Task: estimate the derived from ABINIT (r2SCAN) and from the RPA on the volume (on r2SCAN's orbitals) result for RhLi (P-6m2).
Answer: RPA contraction -0.2 %